Computed values

compound	space group	functional	result
IrGe	Pnma	PET-OMat-S (machine-learned potential)	unit cell volume 128.1 Å³; number of atoms in the cell 8
BaNiO3-type barium titanium trisulfide	-	LDA	unit cell volume 213.2 Å³; number of formula units Z 2
FrCsKNbO4	I-4	HSE06	unit cell volume (Z = 2) 391.0 Å³
Zn5S3Se2	Cm	r²SCAN	unit cell volume 415.5 Å³; number of formula units Z 2; volume per atom 20.78 Å³
Ba2MgZn3	Cmcm	r²SCAN	cell volume V 703.7 Å³; number of formula units Z 4
LaHo2TaO7	Cmcm	r²SCAN	conventional cell volume (44 atoms) 598.8 Å³
MoRh2Pt	Pmm2	vdW-DF-C09	conventional cell volume (4 atoms) 57.35 Å³; volume per atom 14.34 Å³
Sn2GeSi	P3m1	GFN1-xTB (tight binding)	volume of the unit cell 223.8 Å³; number of formula units Z 2
Cu3TaSe2S2	P-4m2	PBE	unit cell volume (Z = 2) 359.0 Å³
NbMo3O11	R3m	r²SCAN	unit-cell volume (hexagonal axes) 696.6 Å³; number of formula units Z 3
CuGe2P3	Imm2	HSE06	unit cell volume (12 atoms) 230.9 Å³; volume per atom 19.24 Å³
GdAu2Cd	Fm-3m	r²SCAN	unit cell volume 339.4 Å³; number of atoms in the cell 16